BaRh4P4 (space group Cmmm) was studied in r2SCAN, where its cell volume per atom equals 21.9 Å3/atom.
Within EAM (force field), MoW$_3$ (space group Fm$\bar{3}$m, #225) is found to have a cell volume per atom of 15.9 Å3/atom.
Within r²SCAN+rVV10, Na$_2$Ti(BO$_3$)$_2$ (space group R$\bar{3}$m, #166) is found to have a cell volume per atom of 10.3 Å3/atom.
Within r2SCAN, Mg$_2$ZrCl$_2$F$_6$ (space group C2/m, #12) is found to have a cell volume per atom of 18.4 Å3/atom.